r2SCAN+SOC run on Sc4Au4CuAg3 (I4mm) finished: unit-cell volume = 429.3 Å³, number of atoms in the cell = 24, volume per atom = 17.89 Å³
optPBE-vdW run on Pt2Pd2Mg (Immm, No. 71) finished: unit-cell volume = 157.6 Å³, number of atoms in the cell = 10
HSE run on Ba3SrAg4S6 (Cm, No. 8) finished: unit-cell volume (28 atoms) = 706.7 Å³
MACE-MPA-0 (machine-learned potential) run on TiSi2O6 (C222, No. 21) finished: unit-cell volume (18 atoms) = 286.7 Å³
PET-OMat-S (machine-learned potential) run on Cu2CdSnTe2S2 (Fmm2, No. 42) finished: unit-cell volume (Z = 4) = 836.1 Å³
r2SCAN+rVV10 run on MgCd3S2Se2 (Pm, No. 6) finished: unit-cell volume (8 atoms) = 208.3 Å³, volume per atom = 26.04 Å³
optPBE-vdW run on Ca3PbF8 (Pm-3m, No. 221) finished: unit-cell volume (Z = 1) = 179.4 Å³
MACE-MPA-0 (machine-learned potential) run on RuZr3N4 (I4/mmm, No. 139) finished: unit-cell volume = 185.4 Å³, number of atoms in the cell = 16